Er₂Co₂Tl (space group Cmmm) / DFT-r2SCAN / cell volume V 204.3 Å³ / number of formula units Z 2 / volume per atom 20.43 Å³
In₂PAs (space group Cm) / GFN1-xTB (tight binding) / cell volume V 436.0 Å³ / number of formula units Z 4